Simulation summary

compound & space group & theory & remark & result & expt. \\
\hline
triclinic C$_5$H$_6$N$_3$Br & P$\bar{1}$, No. 2 & r2SCAN+rVV10 & - & energy above hull 280 meV/atom; cohesive energy 4.60 eV/atom; density 1.94 g/cm³ & - \\
trigonal CsK$_2$Sc(PO$_4$)$_2$ & P$\bar{3}$m1, No. 164 & r²SCAN & - & energy above hull 0.0 meV/atom; cohesive energy 5.35 eV/atom; density 3.59 g/cm³ & - \\
orthorhombic YF3 & Pnma & r²SCAN & - & energy above hull 0.0 meV/atom; cohesive energy 6.18 eV/atom; density 5.06 g/cm³ & cohesive energy = 6.14 eV per atom (heats of formation), density = 5.069 g/cm³ (orthorhombic YF3 type, X-ray density, X-ray diffraction) \\
BeFe2Br8 & P1 & r2SCAN+U+rVV10 & - & energy above hull 60 meV/atom; density 3.85 g/cm³ & - \\
Ba2MnPuO6 & Fm-3m & r2SCAN+U & - & energy above hull 25 meV/atom; density 7.83 g/cm³ & - \\
monoclinic CaFeAs$_2$O$_7$ & P2$_1$/c, No. 14 & r2SCAN+U & - & energy above hull 19 meV/atom; density 4.00 g/cm³ & - \\
tetragonal Mg$_{14}$ZnFeO$_{16}$ & P4/mmm, No. 123 & r2SCAN+U & - & energy above hull 10 meV/atom; density 3.97 g/cm³ & - \\
Cd3AsBrCl2 & Pm & r2SCAN+rVV10 & - & energy above hull 68 meV/atom; cohesive energy 2.42 eV/atom; density 4.45 g/cm³ & - \\
tetragonal Sr$_2$CrSbO$_6$ & I4/m, No. 87 & r2SCAN+U & - & energy above hull 0.0 meV/atom; density 6.03 g/cm³; formation energy with spin-orbit coupling -2.614 eV/atom & - \\
CsPtH2F8 & P-1 & r²SCAN & - & energy above hull 17 meV/atom; cohesive energy 3.34 eV/atom; density 4.05 g/cm³; formation energy with spin-orbit coupling -1.854 eV/atom & - \\
triclinic TlMnGe$_2$Cl$_8$ & P$\bar{1}$, No. 2 & r2SCAN+U+rVV10 & - & energy above hull 132 meV/atom; density 3.52 g/cm³; formation energy with spin-orbit coupling -1.024 eV/atom & - \\
triclinic CrRe$_2$Se$_4$ & P1, No. 1 & r²SCAN & - & energy above hull 66 meV/atom; cohesive energy 4.58 eV/atom; density 8.45 g/cm³; formation energy with spin-orbit coupling -0.458 eV/atom & - \\
orthorhombic Ca$_2$Bi$_2$O$_7$ & Imma, No. 74 & r²SCAN & - & energy above hull 0.0 meV/atom; cohesive energy 4.46 eV/atom; density 6.52 g/cm³; formation energy with spin-orbit coupling -1.775 eV/atom & - \\
RbK2Cu3Sb2 & R-3m & r2SCAN+rVV10 & - & energy above hull 77 meV/atom; cohesive energy 2.86 eV/atom; density 4.42 g/cm³; formation energy with spin-orbit coupling -0.278 eV/atom & - \\
monoclinic TbS$_2$ (terbium disulfide) & P2$_1$/c, No. 14 & r²SCAN & 4f levels left out & energy above hull 0.0 meV/atom; density 6.08 g/cm³ & - \\
triclinic C$_{18}$H$_{14}$OS$_2$ & P$\bar{1}$, No. 2 & r2SCAN+rVV10 & - & energy above hull 181 meV/atom; cohesive energy 5.18 eV/atom; density 1.47 g/cm³ & - \\
trigonal SrMg$_5$P$_4$ & P$\bar{3}$m1, No. 164 & r²SCAN & - & energy above hull 25 meV/atom; cohesive energy 3.35 eV/atom; density 2.60 g/cm³ & - \\
trigonal ZnPdCl$_6$ & P$\bar{3}$1c, No. 163 & r2SCAN+rVV10 & - & energy above hull 0.0 meV/atom; cohesive energy 2.68 eV/atom; density 3.56 g/cm³ & - \\
orthorhombic Gd$_2$SnS$_5$ & Pbam, No. 55 & r²SCAN & - & energy above hull 2 meV/atom; cohesive energy 4.91 eV/atom; density 5.80 g/cm³; formation energy with spin-orbit coupling -1.653 eV/atom & density = 5.907 g/cm³ (orthorhombic, from X-ray cell) \\
AuGe12Si16P3 & P1 & r²SCAN & - & energy above hull 72 meV/atom; cohesive energy 4.19 eV/atom; density 3.99 g/cm³; formation energy with spin-orbit coupling 0.025 eV/atom & - \\
triclinic Ho$_2$Au$_5$F$_{21}$ & P$\bar{1}$, No. 2 & r²SCAN & 4f levels left out & energy above hull 0.0 meV/atom; density 6.88 g/cm³; formation energy with spin-orbit coupling -2.149 eV/atom & - \\
orthorhombic Y$_2$CuO$_4$ & Cmce, No. 64 & r²SCAN & - & energy above hull 19 meV/atom; cohesive energy 6.32 eV/atom; density 5.80 g/cm³ & - \\
rhombohedral CsPaBr$_6$ & R$\bar{3}$m, No. 166 & r2SCAN+rVV10 & - & energy above hull 63 meV/atom; cohesive energy 3.79 eV/atom; density 4.28 g/cm³; formation energy with spin-orbit coupling -1.737 eV/atom & - \\
Ba2CuBr6 & P21/c & r2SCAN+rVV10 & - & energy above hull 16 meV/atom; cohesive energy 3.77 eV/atom; density 4.80 g/cm³ & - \\